Computed values

Q: What does r2SCAN+D3(BJ)-ATM give for Ba2Y2O5 (Ima2)?
A: The unit-cell volume (Z = 4) is 662.8 Å³ and the volume per atom is 18.41 Å³.

Task: estimate the r2SCAN result for tetragonal CrBe15Si16As32 (I-4, no. 82).
Answer: unit cell volume (128 atoms) 2450 Å³